Computed values

| Crystal | Space group | Functional | Remark | Result |
|---|---|---|---|---|
| tetragonal Tl2S (thallous sulfide) | P4_2/mnm, #136 | rev-vdW-DF2 | - | unit cell volume 276.6 Å³; number of formula units Z 2; volume per atom 46.10 Å³ |
| Li2BiNbO6 | R-3 | SevenNet-l3i5 (machine-learned potential) | - | unit cell volume (hexagonal axes, Z = 3) 351.9 Å³ |
| rhombohedral Au2PSe | R-3m, #166 | HISS | - | unit cell volume (hexagonal axes, Z = 3) 220.8 Å³; volume per atom 18.40 Å³ |
| trigonal Cd2SeTe | P3m1, #156 | PBEsol | - | unit cell volume (4 atoms) 124.3 Å³ |
| triclinic C8H10N4O4 | P-1, #2 | r2SCAN+rVV10 | - | unit cell volume (52 atoms) 455.0 Å³; volume per atom 8.750 Å³ |
| cubic Co2P (dicobalt phosphide) | Fm-3m, #225 | r²SCAN | - | unit cell volume 133.1 Å³; number of formula units Z 4 |
| monoclinic Bi2Cr2Ca | P2_1/m, #11 | r²SCAN | - | unit cell volume (40 atoms) 957.2 Å³ |
| B20 RuGe | P2_13, #198 | r²SCAN | - | unit cell volume (Z = 4) 114.5 Å³ |
| Al2VO4(PO4) | C2 | r²SCAN | - | unit cell volume (24 atoms) 389.3 Å³ |
| CaMgAu2 | P4/mmm | HSE06 | - | unit cell volume 84.04 Å³; number of formula units Z 1; volume per atom 21.01 Å³ |
| Ti3N | R-3c | r²SCAN | - | unit cell volume (hexagonal axes, Z = 6) 330.2 Å³ |
| orthorhombic ZrTi3C4 | Cmmm, #65 | MACE-MPA-0 (machine-learned potential) | - | unit cell volume (16 atoms) 176.1 Å³ |
| WC-type niobium mononitride | P-6m2, #187 | r2SCAN+rVV10 | - | unit cell volume (2 atoms) 21.61 Å³; volume per atom 10.80 Å³ |
| monoclinic Zn2Mg2SiGeO8 | Cm, #8 | PBEsol | - | unit cell volume 320.5 Å³; number of formula units Z 2; volume per atom 11.45 Å³ |
| trigonal GaAuOS | P3m1, #156 | PBEsol | - | unit cell volume 65.32 Å³; number of atoms in the cell 4 |
| InAlSb2 | R-3m | PET-OMAD-S (machine-learned potential) | - | unit cell volume (hexagonal axes) 302.9 Å³; number of formula units Z 3 |
| Ag4SnSb | P4/mmm | OFR2 | - | unit cell volume 118.6 Å³; number of atoms in the cell 6 |
| orthorhombic Cr2PtRb2Se4 | Fmmm, #69 | r2SCAN+rVV10 | - | unit cell volume 959.8 Å³; number of atoms in the cell 36; volume per atom 26.66 Å³ |
| rhombohedral BaNiF6 (barium hexafluoronickelate(IV)) | R-3m, #166 | r2SCAN+U | - | unit cell volume (hexagonal axes) 323.3 Å³; number of formula units Z 3 |
| tetragonal VNi2AuS4 | P-42m, #111 | PBEsol | - | unit cell volume (Z = 1) 154.5 Å³ |
| cubic Rb2SeCl6 | Fm-3m, #225 | PBE | - | unit cell volume 1103 Å³; number of formula units Z 4; volume per atom 30.63 Å³ |
| B3N2As | I-4m2 | GFN1-xTB (tight binding) | - | unit cell volume 99.01 Å³; number of atoms in the cell 12; volume per atom 8.251 Å³ |
| R8 silicon | - | MACE-MPA-0 (machine-learned potential) | doubtful: this method may have relaxed the cell to another structure than the given one | unit cell volume (hexagonal axes, 24 atoms) 441.8 Å³; volume per atom 18.41 Å³ |
| Ag2Se | Cmcm | SevenNet-l3i5 (machine-learned potential) | doubtful: it relaxed to a cell whose proportions differ from the given one's by over 8% | unit cell volume 301.7 Å³; number of formula units Z 4 |